DFT results

formula, symmetry, method, remark, result
IrNiSi2, #25, PET-OMat-S (machine-learned potential), -, volume of the conventional unit cell (Z = 3) 153.5 Å³
MnRu8Pt2Pd, #38, PBEsol, not the ground state, volume of the conventional unit cell 325.6 Å³; number of formula units Z 2; volume per atom 13.57 Å³
BiS2, C2/m, PET-OMAD-S+D3(BJ) (machine-learned potential), -, volume of the conventional unit cell (Z = 8) 521.4 Å³; volume per atom 21.72 Å³
Tl2CoO3, #4, r2SCAN+U, -, volume of the conventional unit cell (Z = 2) 199.1 Å³
U(PO4)Cl, Cmcm, r2SCAN+U, -, volume of the conventional unit cell (Z = 4) 435.7 Å³; volume per atom 15.56 Å³
Cd3Hg2S3Se2, #5, r2SCAN+rVV10, -, volume of the conventional unit cell 530.9 Å³; number of formula units Z 2
TaVO5, #6, PBEsol, -, volume of the conventional unit cell 86.33 Å³; number of atoms in the cell 7; volume per atom 12.33 Å³
Cs2ScTlCl6, #225, LDA, -, volume of the conventional unit cell 1232 Å³; number of atoms in the cell 40
Cs2NpI5Br, #107, r2SCAN+rVV10, -, volume of the conventional unit cell 797.6 Å³; number of formula units Z 2; volume per atom 44.31 Å³
CoCu6, #69, PBEsol, -, volume of the conventional unit cell 315.2 Å³; number of atoms in the cell 28
SrMgF4, #63, PBEsol, -, volume of the conventional unit cell 327.2 Å³; number of atoms in the cell 24; volume per atom 13.63 Å³
alpha-SnSe, -, r²SCAN, -, volume of the conventional unit cell (8 atoms) 225.9 Å³; volume per atom 28.24 Å³